First-principles data

r2SCAN+rVV10 gives Y₄GeTe₂Se [#10] an elastic stiffness constant C11 of 125 GPa, an elastic stiffness constant C12 of 35.0 GPa, an elastic stiffness constant C13 of 49.7 GPa, an elastic stiffness constant C22 of 129 GPa, an elastic stiffness constant C23 of 51.0 GPa and an elastic stiffness constant C33 of 113 GPa.
PBEsol predicts that an Ir-for-Co substitution (Ir_Co) (site 2 of 3) in Co₃Lu [#12] (1 out of 27) has a DOS within ~0.4 eV of EF of 1.299 states/eV per atom, a near-EF spin polarization of -53.93 %, a total spin magnetic moment of the cell of 31.09 μB and a maximum spin magnetic moment on a single atom of 1.524 μB.
r2SCAN+rVV10 predicts that Fm3̄m Ca (111) on I4/mcm CuAl₂ (101), fit 2 has a work of separation per unit area of 1.92 J m-2, a shortest distance across the interface of 2.83 Å and a contact potential across the interface of -1.57 eV.
r2SCAN gives orthorhombic BaSi2 [Pnma] an Eg (r2SCAN, no SOC) of 1.03 eV. In the lab, BaSi2 (Pnma) shows a band gap of 1.3 eV.
r2SCAN predicts that PtPd₃B [#71] has a Drude plasma frequency of 4.94 eV, a Fermi velocity vF (rms) of 6.33 ×10⁵ m/s, a product of resistivity and mean free path of 13.3 ×10⁻¹⁶ Ω m², an ωp,min of 4.72 eV, a max. plasma freq. of 5.33 eV and an electrical resistivity times electron mean free path (ρ·λ) for transport along the best axis of 11.4 ×10⁻¹⁶ Ω m².
HSE06 predicts that a Fe-for-Sc substitution (Fe_Sc) in ScTbRb₂Te₄ [#10] (remark: 4f levels left out) has an acceptor level (-1/0) above Ev of 0.40 eV and an acceptor level (-1/0) below Ec of 1.32 eV.
r2SCAN with HSE06 band edges predicts that a Te-for-Bi substitution (Te_Bi) in cubic antiperovskite BiCa₃N has a donor level (0/+1) above Ev of 1.04 eV and a donor level (0/+1) below Ec of 0.01 eV.
G₀W₀@r2SCAN, plus r2SCAN's shift by spin-orbit coupling gives Hg₃Cs₂I₈ [#8] (cell and ions relaxed in r2SCAN+rVV10) a calculated band gap of 3.04 eV.
r2SCAN gives USm₂N₄ [#55] a mean Bader charge on samarium atoms of 1.92 e, a mean Bader charge on uranium atoms of 2.51 e and a mean Bader charge on nitrogen atoms of -1.59 e.
rev-vdW-DF2 predicts that Al₂Mg₂Se₅ [#164] has a lowest zone-centre optic mode frequency (negative when imaginary) of 36.31 cm⁻¹, a mean κ_lat (T = 300 K) of 5.479 W m-1 K-1, an in-plane (⊥ c) lattice thermal conductivity at 300 K of 7.627 W m-1 K-1, a phonon thermal conductivity along the c-axis at 300 K of 1.181 W m-1 K-1 and a directionally averaged lattice thermal conductivity at 300 K without isotope scattering of 5.657 W m-1 K-1.
r2SCAN predicts that NaAm2S3 [Immm] has a Fermi-level DOS including spin-orbit effects of 0.83 per eV per atom.
PBEsol gives the (112̄2) surface of Ni₈LaSrB₂ [#191] (non-spin-polarized) a surface energy σ of 1.80 J m-2.